Ho2HfS5 [Pnma], at 600 K / r2SCAN meta-GGA / Λ_median of heat-carrying phonons 21 nm / median velocity of the phonons responsible for heat conduction 2.4 km/s / median lifetime of heat-carrying phonons 7.8 ps
OSi2Sr6 [P2_1/c, no. 14] / r2SCAN shifted to the HSE06 gap / RI at 589 nm (close to the ab-plane normal) 4.13 / real part of the refractive index for E ∥ b at 589 nm 4.38 / refractive index at 589 nm for light polarized at 7° to a 4.22
ClLuO4W [P-1, no. 2] / r2SCAN meta-GGA / ΔE_hull 0.0 meV atom⁻¹ / cohesive energy (E_coh) 6.37 eV per atom / ρ_calc 6.46 g cm⁻³ / energy of formation including the spin-orbit interaction -2.789 eV per atom
La3Ni2Sn3 [Cmcm, no. 63] / r2SCAN meta-GGA / real part ε1 of the complex permittivity for 633 nm light 5.2 / Im(ε) at 633 nm 18
BeI2O6 [C2/c, no. 15] / r2SCAN+rVV10 / hole effective mass mh* at 21° to the [101] axis 2.1 m0 / hole effective mass mh* at 16° to the [10−1] axis 2.6 m0 / effective hole mass parallel to b 7.6 m0
BFe5Si2 [I4/mcm, no. 140] / r2SCAN meta-GGA / net magnetization 0.00 Bohr magnetons per atom
Ag2Mg2Zn [C2/m, no. 12] / r2SCAN meta-GGA / D(EF) 0.27 per eV per atom
CaSrTe3Zn [Cmcm, no. 63] / HSE06 hybrid DFT / calculated energy band gap 2.32 eV
CoInSc2 [P4/mmm, no. 123] / r2SCAN meta-GGA / mean Bader charge on scandium atoms 1.41 e / mean Bader charge on cobalt atoms -1.63 e / mean Bader charge on indium atoms -1.18 e
S2Sn [R-3m, no. 166], isolated sheet, 1 layer / rVV10 / energy of cleavage 0.35 J m⁻²
CeF2O6P2 [P-3m1, no. 164] / r2SCAN+rVV10 shifted to the HSE06 gap / no(589 nm) 1.87 / refractive index n in the crystallographic c direction at λ = 589 nm 1.69
AlNiO6Te [P4_2nm, no. 102] / r2SCAN+U shifted to the HSE06 gap / calculated E_onset − Eg 0.06 eV / energy at which direct absorption first reaches 10 per micrometre 2.79 eV / direct absorption coefficient at 589 nm 0.00 per μm / photovoltaic efficiency limit of a 0.5 μm film from direct optical transitions 17.9 %
S10Sn4Zr [C2/m, no. 12], isolated sheet, 2 layers / EV93 / surface IP 6.43 eV
C14H12BrN5O2 [P-1] / r2SCAN+rVV10 / electron effective mass along [10−1] 2.6 m0 / me* at 5° from b 34 m0
LaNiZr2 [P4/mmm, no. 123] / BEEF-vdW / DOS near EF (about ±0.2 eV) 1.323 states/eV per atom / ⟨vF⟩ 2.404 10⁵ m/s
Al4As3GaP2 [I-4m2, no. 119], -1.5% uniaxial strain along [110] / PET-OMat-S (machine-learned potential) / strain energy per atom 1.127 meV atom⁻¹ / applied uniaxial stress (σ > 0 for tension) -1.094 GPa
Ir5Sc4Zn [P4/mmm, no. 123] / r2SCAN meta-GGA / ρλ along the worst axis 18.4 ×10⁻¹⁶ Ω m²
HSe2Y, isolated sheet / DFT (PBEsol) / E_vac − E_CBM 4.34 eV
h-BN / r2SCAN+rVV10 (remark: doubtful) / direction-averaged lattice contribution to the thermal conductivity at 300 K 220.2 W/(m K) / basal-plane (⊥ c) lattice thermal conductivity at T = 300 K 327.5 W/(m K) / lattice thermal conductivity parallel to c (300 K) 5.752 W/(m K) / direction-averaged lattice contribution to the thermal conductivity at 300 K with every element isotopically pure 274.1 W/(m K) [experimental value: thermal conductivity 57 W/(m K) (hexagonal, ceramic, 298 K), thermal conductivity 400 W/(m K) (hexagonal, in the basal plane), thermal conductivity 2.9 W/(m K) (hexagonal (α-BN), along c)]
film of PbTi3O7(001) on CeO2(111) / r2SCAN+rVV10 with HSE06 band edges / valence band offset of PbTi3O7 with respect to CeO2 1.22 eV / conduction band offset of PbTi3O7 with respect to CeO2 1.03 eV
Ba2LaO6Ta [P2_1/c, no. 14] / r2SCAN meta-GGA / αe 3.00 / polaronic binding energy of a conduction electron 199 meV / electron effective mass including polaronic renormalisation 1.6 m0 / dimensionless Fröhlich hole–phonon coupling constant 6.51 / mean longitudinal optical phonon energy 63 meV
GaS9SbSm4 [Aea2, no. 41], recoil-free γ-ray resonance absorption by antimony-121 / r2SCAN meta-GGA / isomer shift (IS) at the Sb site relative to InSb -4.50 mm/s / quadrupole coupling eQV_zz at the Sb site 11.35 mm/s / Vzz(Sb) -25.9 ×10²¹ V/m² / EFG asymmetry parameter η at the Sb site 0.67
AgLa3S7Si [P6_3, no. 173], Ag vacancy / r2SCAN with HSE06 band edges / double donor level (+/2+) above Ev 0.16 eV / double donor level (+/2+) below Ec 2.64 eV / donor level (0/+) above Ev 0.57 eV / donor level (0/+) below Ec 2.22 eV / acceptor level (-/0) above Ev 0.86 eV / acceptor level (-/0) below Ec 1.94 eV
Na11S16Sb3 [P1, no. 1] / r2SCAN meta-GGA / net magnetization 0.00 Bohr magnetons per atom